First-principles data

PBE+U predicts that Ag2ZnCrF7 (Imma) has a unit cell volume (Z = 4) of 619.5 Å³. r²SCAN predicts that RbAsTe2 (R-3m) has a unit cell volume (hexagonal axes) of 407.5 Å³, a number of formula units Z of 3 and a volume per atom of 33.96 Å³. GGA-PBEsol predicts that Y3Ag2Al (P-3m1) has a unit cell volume (6 atoms) of 138.3 Å³. HSE06+D3 gives indium(II) sulfide (P-3m1) a unit cell volume (Z = 2) of 107.6 Å³. PET-OMAD-S (machine-learned potential) gives NaC9H7O7 (P-1) a unit cell volume (Z = 2) of 488.8 Å³. GGA-PBEsol predicts that TiNbGe (P4/nmm) has a unit cell volume (Z = 2) of 95.83 Å³ and a volume per atom of 15.97 Å³. vdW-DF2 predicts that In3AlAs3Sb (R3m) has a unit cell volume (hexagonal axes, 24 atoms) of 775.9 Å³. r2SCAN+rVV10 gives 1T-tantalum(IV) selenide a unit cell volume (Z = 1) of 66.78 Å³. GGA-PBE gives Rh2Cu (I4/mcm) a unit cell volume (Z = 4) of 166.6 Å³ and a volume per atom of 13.88 Å³. r²SCAN predicts that Ga4Al2N3As3 (R3) has a unit cell volume (hexagonal axes) of 588.2 Å³ and a number of atoms in the cell of 36. GGA-PBEsol gives YSe2 (C2/m) a unit cell volume (Z = 4) of 307.2 Å³. HSE predicts that Na3CuAgAuC6 (Cm) has a unit cell volume of 443.3 Å³, a number of formula units Z of 2 and a volume per atom of 18.47 Å³. GGA-PBE gives L12 Ni3Pt (Pm-3m) a unit cell volume of 48.80 Å³ and a number of formula units Z of 1. r²SCAN predicts that tetragonal copper(II) chromite (I4_1/amd) has a unit cell volume of 281.1 Å³, a number of formula units Z of 4 and a volume per atom of 10.04 Å³. MS2 gives OsSi (Pm-3m) a unit cell volume (Z = 1) of 25.22 Å³. r²SCAN gives tongbaite (trichromium dicarbide) a unit cell volume (20 atoms) of 178.2 Å³.